DFT results

compound & space group & system & experiment & theory & remark & result \\
\hline
ordered Hf$_{0.25}$Zr$_{0.75}$N & R$\bar{3}$m & - & - & r²SCAN & - & Fermi-level DOS projected onto Hf 5d orbitals (per eV per Hf atom) 0.38; Fermi-level DOS projected onto Zr 4d orbitals (per eV per Zr atom) 0.52; Fermi-level DOS projected onto N 2p orbitals (per eV per N atom) 0.10 \\
HfZr3S8 & P2/m & sheet, 2 layers & - & LDA & - & hole eff. mass (directional harmonic avg.) 0.249 m0 \\
AuSb2S2 & P21/m & - & - & HSE06 + spin-orbit coupling & - & relaxation-time-normalized electrical conductivity of the undoped crystal along its most conductive axis at room temperature 330 ×10¹⁸ per Ω m s; relaxation-time-normalized electrical conductivity of the undoped crystal along its most conductive axis at 600 K 330 ×10¹⁸ per Ω m s; relaxation-time-normalized electrical conductivity of the undoped crystal along its most conductive axis at 900 K 330 ×10¹⁸ per Ω m s; second-largest principal value of intrinsic σ/τ at room temperature 61 ×10¹⁸ per Ω m s; second-largest principal value of intrinsic σ/τ at 600 K 61 ×10¹⁸ per Ω m s; second-largest principal value of intrinsic σ/τ at 900 K 61 ×10¹⁸ per Ω m s \\
Cs$_6$ZnTl$_6$Sn$_6$ (10$\bar{1}$1) & R$\bar{3}$ & - & - & GGA-PBEsol & - & surface ionization potential 2.16 eV \\
LaYMgAl & P4mm & - & - & AM05 & - & DOS within ~0.2 eV of E$_F$ 0.849 states/eV per atom; average v$_F$ 2.190 10⁵ m/s \\
LaAc$_2$ThBi$_4$ & P2/m & - & - & r²SCAN+rVV10 & - & mean ε2 over 800–2500 nm (interband only, no Drude term) 2.1 \\
RbNa$_3$WO$_5$ & C2/m & - & - & r²SCAN & - & average QTAIM atomic volume of Rb 23.9 Å^3; average QTAIM atomic volume of Na 8.7 Å^3; average QTAIM atomic volume of W 10.4 Å^3; average QTAIM atomic volume of O 17.9 Å^3 \\
CuHg$_2$GaTe$_4$ (110) & I$\bar{4}$2m & CuGaTe$_2$ termination above Hg$_2$Te$_2$ and, on the other side, Hg$_2$Te$_2$ termination above CuGaTe$_2$ & - & r²SCAN+rVV10 & - & mean surface energy γ 0.36 J/m^2; directionally averaged mean tensile surface stress f 0.3 N/m \\
Ca$_{0.75}$Ba$_{0.25}$F$_2$ & Pnma & randomly mixed alloy & - & r²SCAN & - & formation energy -4.17 eV/atom \\
BiTeSe$_4$ & P2/m & - & - & r²SCAN+rVV10 & - & unscreened Drude plasma energy 2.89 eV; smallest principal Drude plasma energy ħω_p 2.74 eV; lowest-energy plasmon 7.60 eV; solar-weighted absorptance of an optically thick sample 56 %; luminous transmittance of a 10 nm thick film 19 %; bandwidth of hyperbolic dispersion 0.00 eV \\
AgCuIrF$_6$ & P4$_2$nm & - & - & r²SCAN & - & atomic volume 13.4 Å^3/atom \\
hexagonal Mg(10$\bar{1}$0)/cubic RbCaF$_3$(100) junction & - & - & - & r²SCAN+rVV10 & this method failed a lab check: work of separation & interfacial work of separation 0.568 J/m^2 \\
monoclinic Cr$_{2}$GdK$_{2}$RbO$_{8}$ & C2 & - & - & r²SCAN+U & Some of its fitted couplings may be false, so none of these values can be relied on & Curie point 16 K; magnetic transition temperature (MFA) 27 K; θ$_{CW}$ 5.3 K; spin-wave bandwidth 30 meV; spin-wave exchange stiffness D 8.7 meV Å²; exchange stiffness 0.14 pJ/m \\
K$_3$Sc$_2$InTe$_6$ & C2/m & - & - & r²SCAN+rVV10 & - & number of electrons in occupied 5p states per In atom 1.7; number of electrons in occupied 5s states per Te atom 1.8; DOS-weighted average of E − E$_{VBM}$ over occupied Te 5s states -10.33 eV; number of electrons in occupied 5p states per Te atom 4.8; DOS-weighted average of E − E$_{VBM}$ over occupied Te 5p states -1.83 eV \\
Cu(001) on a rock salt-structured BaO(001) substrate & - & - & - & r²SCAN+rVV10 & this method failed a lab check: a work of adhesion's change between two substrates & interfacial work of separation 0.88 J/m^2; adhesion energy W$_{ad}$ (capped at twice the metal's surface energy) 0.88 J/m^2; equilibrium contact angle 124 ° \\
Sr$_2$Zn$_2$As$_3$ & C2/m & - & - & r²SCAN & - & number of electrons in occupied 3d states per Zn atom 10; DOS-weighted average of E − E$_{VBM}$ over occupied Zn 3d states -7.58 eV; number of electrons in occupied 4s states per As atom 1.8; DOS-weighted average of E − E$_{VBM}$ over occupied As 4s states -10.93 eV; number of electrons in occupied 4p states per As atom 4.7; DOS-weighted average of E − E$_{VBM}$ over occupied As 4p states -2.69 eV \\
Sr$_2$PtAgZn$_6$ & C2/m & - & - & r²SCAN & - & shortest Zn–Zn bond length 2.54 Å; Pt–Zn nearest-neighbor distance 2.55 Å; Ag–Zn nearest-neighbor distance 2.61 Å; Sr–Zn nearest-neighbor distance 3.22 Å \\
V$_2$CoSn & Immm & - & - & PET-OMat-S (machine-learned potential) & - & bulk modulus 160 GPa \\
white tin (Sn) & - & - & Sn (grey, Fd-3m): formation enthalpy = -2.1 kJ/mol (298 K) & r²SCAN & - & formation energy 0.13 eV/atom \\
Ni2PbPtO6 & R3, No. 146 & Al-for-Pb substitution, 1 out of 4 & - & PBEsol+DMFT & - & largest long-lived d-shell local moment in the paramagnetic state 1.776 μB; maximum equal-time d-shell moment 1.860 μB \\
YZr4N4 & I4/m & - & - & r²SCAN & - & transport spin polarization (negative if minority spins dominate) 0.00 %; minimum plasma frequency over all directions 3.63 eV; largest principal plasma frequency 4.84 eV; ρ$_{0λ}$ 16.9 10⁻¹⁶ Ω m²; ρλ along the best axis 13.9 10⁻¹⁶ Ω m²; ρλ along the worst axis 19.0 10⁻¹⁶ Ω m² \\
ordered Ag$_2$Se$_{0.5}$S$_{0.5}$ & P4mm & - & - & r²SCAN & - & elastic stiffness constant C$_{11}$ 63.8 GPa; elastic stiffness constant C$_{12}$ 21.0 GPa; elastic stiffness constant C$_{13}$ 13.4 GPa; elastic stiffness constant C$_{33}$ 26.2 GPa; elastic stiffness constant C$_{44}$ 2.7 GPa; elastic stiffness constant C$_{66}$ 29.2 GPa \\
BiInO$_3$ & Pcca & free holes & - & HSE06 + spin-orbit coupling & - & (PF/τ)_max (300 K) 20 ×10¹⁰ W/(m K² s); (PF/τ)_max (600 K) 32 ×10¹⁰ W/(m K² s); (PF/τ)_max (900 K) 37 ×10¹⁰ W/(m K² s) \\
AgZn$_3$(CO$_3$)$_4$ & C2 & - & - & r²SCAN and HSE06 & signs depend on the cell's orientation & piezoelectric stress coefficient e$_{14}$ -0.04 C m⁻²; piezoelectric stress coefficient e$_{16}$ 0.11 C m⁻²; piezoelectric stress coefficient e$_{21}$ 0.17 C m⁻²; piezoelectric stress coefficient e$_{22}$ 0.03 C m⁻²; piezoelectric stress coefficient e$_{23}$ 0.31 C m⁻²; piezoelectric stress coefficient e$_{25}$ -0.10 C m⁻² \\
H$_2$CoO$_2$ & - & nanosheet, 120° spin structure & - & rev-vdW-DF2 & - & net spin moment 0.00 Bohr magnetons per atom \\
rhombohedral SmSI(0001)/monoclinic PbTi$_3$O$_7$(001) junction & - & - & - & r²SCAN+rVV10 & - & interfacial work of separation 0.262 J/m^2; shortest interfacial contact distance 3.28 Å; interfacial dipole -0.153 eV \\
C$_{10}$H$_6$Cl$_3$NO$_2$S & P$\bar{1}$ & - & - & r²SCAN + spin-orbit coupling & - & spin splitting of the valence band 0.00 meV; valence-band spin-splitting coefficient α 0.00 eV Å; conduction-electron spin splitting 0.00 meV; conduction-band spin-splitting coefficient α 0.00 eV Å \\
CaPt$_2$SnSb & P2$_1$/m & - & - & r²SCAN & - & density of states at the Fermi level with spin-orbit coupling 0.39 per eV per atom \\
half-Heusler MgCuBi & F-43m & - & - & r²SCAN & - & √⟨u²⟩ per Cartesian component for Mg at 298 K 0.115 Å; √⟨u²⟩ per Cartesian component for Cu at 298 K 0.105 Å; √⟨u²⟩ per Cartesian component for Bi at 298 K 0.089 Å \\
Ba$_5$La & Cm & - & - & r²SCAN & - & ω$_p$ 1.71 eV; rms electron group velocity at E$_F$ 2.96 ×10⁵ m/s; product of electrical resistivity ρ and carrier mean free path λ 53.8 ×10⁻¹⁶ Ω m²; smallest intraband plasma frequency 1.05 eV; Drude plasma energy (maximum over directions) 2.42 eV; ρλ product along the best axis 28.2 ×10⁻¹⁶ Ω m² \\
Sc$_2$O$_3$ & Ia$\bar{3}$ & interstitial Sn (Sn$_{i}$) diffusion, bixbyite, 4+ charge state & - & r²SCAN & - & barrier to long-range migration in three dimensions 2.57 eV \\
Cd$_3$SeS$_2$ & Fdd2 & - & - & r²SCAN+rVV10 and r²SCAN & - & largest longitudinal piezoelectric stress constant 0.34 C m⁻²; piezoelectric coefficient d$_{33}$ maximized over crystal orientation 7.3 pC/N; largest shear component of the piezoelectric strain tensor 12.7 pC/N; absolute value of the hydrostatic piezoelectric charge coefficient 0.0 pC/N; largest longitudinal piezoelectric voltage constant 85.3 mV m/N; highest thickness coupling coefficient k_t² 1.6 % \\